At the r2SCAN meta-GGA level, TiTcC2 in P63/mmc (remark: the magnetic order is undecided) shows a total magnetic moment of 0.4 μB per formula unit. At the r2SCAN+U level, FePd2O6 in P3 shows a magnetic moment of 1.00 μB per formula unit. According to r2SCAN meta-GGA, RbTa(PO4)2 in R-3 has a net magnetic moment per formula unit of 0.00 μB. At the DFT (PBEsol) level, Li3NiSi in R3m shows a total spin moment per formula unit of 0.00 μB. At the r2SCAN meta-GGA level, Rh3CoGa2 in P-3m1 (remark: another spin order may be lower) shows a magnetic moment of 2.63 μB per formula unit. According to r2SCAN meta-GGA, Pd2SbTe in P-6m2 has a total spin moment per formula unit of 0.00 μB. At the r2SCAN+rVV10 level, Pt5SiSb in P4/mmm shows a net magnetic moment of 0.00 μB per formula unit. At the r2SCAN meta-GGA level, Ti5TaCo6 in Immm shows a total magnetic moment per formula unit of 6.39 μB. At the r2SCAN meta-GGA level, SnP2O7 in R-3 shows a net magnetic moment of 0.00 μB/formula unit. At the DFT (PBEsol) level, Rb2PdO2 in Immm shows a magnetic moment per formula unit of 0.00 μB. According to r2SCAN meta-GGA, Ti5Si3B in P63/mcm has a net moment of 0.00 μB per formula unit. According to optB88-vdW, BiSbSi2Se6 in R3 has a net moment per formula unit of 0.00 μB. According to r2SCAN+rVV10, eitelite Na2Mg(CO3)2 has a net moment of 0.00 μB per formula unit. At the r2SCAN meta-GGA level, RbCuTeS3 in P21/m shows a net moment of 0.00 μB/formula unit. At the r2SCAN meta-GGA level, Y3Rh2Cu in P-3m1 shows a magnetic moment per formula unit of 0.00 μB. At the r2SCAN meta-GGA level, TiP in I41md shows a total magnetic moment per formula unit of 0.74 μB. According to DFT (PBEsol), Co2NiIn2 in R3m (remark: another spin order may be lower) has a total magnetic moment of 2.77 μB/formula unit. According to r2SCAN meta-GGA, WPt3 in P-3m1 has a magnetic moment of 0.00 μB per formula unit. According to r2SCAN+D4, Li2HgGaGeSb in P3m1 has a net moment per formula unit of 0.00 μB. At the r2SCAN+rVV10 level, RbSc2HTe2 in P4/mmm (remark: the magnetic order is undecided) shows a total magnetic moment per formula unit of 1.61 μB. According to r2SCAN meta-GGA, Zr2Ge2SbTe in P4/nmm has a total spin moment of 0.00 μB/formula unit. According to r2SCAN meta-GGA, ferruccite (NaBF4) in Cmcm has a net moment of 0.00 μB/formula unit. According to r2SCAN+rVV10, AgCuZnGeTe4 in I-4 has a net moment of 0.00 μB/formula unit. At the r2SCAN meta-GGA level, Mn2CrGa3 in P4/mmm (remark: not the ground state) shows a magnetic moment of 3.34 μB/formula unit. According to DFT (PBE), LaBi in Pm-3m has a net magnetic moment of 0.00 μB/formula unit. According to HSE06 hybrid DFT, Ag4Co in I4/m (remark: another spin order may be lower) has a magnetic moment of 2.28 μB per formula unit. According to r2SCAN+U, BiFe3O6 in R3 has a magnetic moment per formula unit of 5.0 μB. At the r2SCAN meta-GGA level, NbVO5 in Cm shows a net moment of 0.00 μB/formula unit. According to r2SCAN meta-GGA, Hf5Mn4Cu in P4/mmm (remark: other calculations of this phase find no net moment) has a total magnetic moment of 9.32 μB/formula unit. At the WC level, HoAu2 in I4/mmm (remark: other calculations of this phase find no net moment) shows a total spin moment of 3.64 μB/formula unit. At the r2SCAN+rVV10 level, MgTlSb in P4/nmm shows a total spin moment per formula unit of 0.00 μB. According to r2SCAN meta-GGA, HfAu3 in Pmmn has a net moment of 0.00 μB/formula unit.